DFT results

BaRuVO$_{6}$ (P312, trigonal)
functional: r2SCAN
pressure coefficient of the band gap dE_g/dP: -4.0 meV/GPa
calculated volume deformation potential of the band gap a$_{V}$: 0.37 eV
calculated slope of the minimum direct gap vs. ln(V/V$_{0}$): 0.39 eV
logarithmic volume derivative of the magnetic moment: 0.09
bulk modulus under hydrostatic loading: 93.9 GPa

PuTa$_{4}$O$_{12}$ (I4/mmm, tetragonal)
functional: r2SCAN
distance to the convex hull: 54 meV atom⁻¹
E$_{coh}$: 7.19 eV per atom
density: 8.30 g cm⁻³
formation energy E$_{f}$ calculated with spin–orbit coupling (SOC): -3.127 eV per atom

SrNi$_{4}$CuSi$_{3}$ (Cmcm, orthorhombic)
functional: r2SCAN
B$_{0}$: 136 GPa

Nb$_{4}$BSi (P4/mcc, tetragonal), vanadium-for-niobium substitution, 1 in 16
functional: HSE06
remark: doubtful: the cells may differ in a second way, such as a distortion that only some of them made, so their differences needn't come from the stated change
density of states within about 0.4 eV of the Fermi energy: 0.376 states/eV per atom

SrSc3As3 (P3m1)
functional: r2SCAN
remark: the magnetic order is undecided
largest atomic magnetic moment: 0.10 Bohr magnetons
net magnetization: 0.01 T
magnitude of the spin polarisation of the Fermi-level density of states: 5 %

BaAl4S7 (Pmn21), S on Al's site, site 4b at 0.25 0.18 0.42
functional: r2SCAN with HSE06 band edges
remark: further charges may be stable
no. of unpaired e⁻ (charge +3): 0.00
no. of unpaired e⁻ (charge +2): 1
no. of unpaired e⁻ (charge +1): 0.00
no. of unpaired e⁻ (charge 0): 1
no. of unpaired e⁻ (charge -1): 0.00
no. of unpaired e⁻ (charge -3): 0.00

HfAl2 (P6/mmm)
functional: r2SCAN
minimum optical phonon frequency ω$_{min}$ at the Γ point (imaginary modes negative): 154.4 cm-1

Ti3SbN (Pm-3m), (310) surface
functional: r2SCAN
vacuum work function: 3.52 eV

Sr2ZnCdO2Se2 (Cm)
functional: HSE06
remark: doubtful: it includes the strain energy of another functional's geometry
formation energy: -1.82 eV per atom

CdAl$_{4}$Sb$_{4}$S (R3m, rhombohedral)
functional: r2SCAN+rVV10 and r2SCAN
maximum longitudinal piezoelectric stress coefficient: 0.13 C/m²
maximum longitudinal piezoelectric coefficient d$_{33}$*: 0.8 pC/N
maximum shear piezoelectric charge constant: 1.4 pC/N
magnitude of d$_{h}$: 2.0 pC/N
maximum longitudinal piezoelectric voltage coefficient: 7.8 mV m/N
highest electromechanical coupling constant K² (thickness mode): 0.1 %

indium niobate (C2/m, monoclinic), native niobium interstitial
functional: r2SCAN with HSE06 band edges
no. of unpaired e⁻ (charge +5): 0.00
no. of unpaired e⁻ (charge +4): 1
no. of unpaired e⁻ (charge +3): 2
no. of unpaired e⁻ (charge +2): 1
no. of unpaired e⁻ (charge +1): 0.00
no. of unpaired e⁻ (charge 0): 1

Sr$_{2}$Ni$_{2}$Ga$_{3}$ (C2/m, monoclinic)
functional: r2SCAN
worst-axis resistivity scaling figure of merit ρ$_{0}$ × λ: 27.9 ×10⁻¹⁶ Ω m²

Ca$_{2}$(CO$_{3}$)F$_{2}$ (Pbcn, orthorhombic), conduction electrons
functional: r2SCAN + spin-orbit coupling
maximum power factor per unit relaxation time (PF/τ) at room temperature: 13 ×10¹⁰ W/(m K² s)
maximum power factor per unit relaxation time (PF/τ) at 600 K: 24 ×10¹⁰ W/(m K² s)
maximum power factor per unit relaxation time (PF/τ) at 900 K: 28 ×10¹⁰ W/(m K² s)

Li$_{2}$CeP$_{2}$(10$\bar{1}$1)/In$_{4}$Se$_{3}$(100)
functional: r2SCAN+rVV10
work of separation (WoS): 0.829 J/m2
minimum interfacial distance: 2.50 Å
dipole-induced potential shift at the interface: -1.32 eV

Tl2Hg3Se4 (C2/c)
functional: revPBE
remark: it relaxed far from the starting structure
formation energy: -0.23 eV per atom

TiPd$_{4}$Cu (C2/m, monoclinic)
functional: r2SCAN
stiffness coefficient c$_{46}$: -0.1 GPa

LaSc$_{2}$Si$_{3}$ (P4/mmm, tetragonal)
functional: PET-OMat-S (machine-learned potential)
minimum optical phonon frequency ω$_{min}$ at the Γ point (imaginary modes negative): 30.85 cm-1

AgRuF$_{5}$ (C2/c, monoclinic)
functional: r2SCAN
mean-field critical temperature: 60 K
Curie-Weiss temperature θ$_{CW}$: -59 K
spin wave (SW) bandwidth W$_{SW}$: 16 meV
max. magnon speed: 8.9 km s⁻¹
spin-wave velocity along the slowest direction: 0.85 km s⁻¹

AgV4S8 (F-43m)
functional: r2SCAN
bare conduction-electron plasma energy E$_{p}$: 1.47 eV
lowest plasmon frequency: 6.66 eV
solar absorptivity of the opaque material: 63 %
fraction of daylight transmitted by a 10-nm-thick film: 53 %
average interband contribution to Im(ε) in the 800–2500 nm range: 14

D0a TiCu$_{3}$(010) slab
functional: r2SCAN
surface energy γ: 2.08 J/m2

plutonium arsenide (Fm$\bar{3}$m, cubic)
functional: r2SCAN+rVV10
reflectance at 450 nm: 35 %
reflectance at 550 nm: 36 %
reflectance at 633 nm: 34 %
reflectance at 650 nm: 33 %

B2AsP (P-4m2), at 600 K
functional: r2SCAN
median phonon MFP for thermal transport: 280 nm
median v$_{g}$ (heat carriers): 4.6 km s⁻¹
thermal-conductivity-weighted median phonon lifetime: 61 ps

Ta(110)/ScAuSn(110)
functional: r2SCAN+rVV10
minimum interfacial distance: 2.79 Å
dipole-induced potential shift at the interface: 0.764 eV

Y3Pt2Al9 (Immm)
functional: r2SCAN
formation energy: -0.77 eV per atom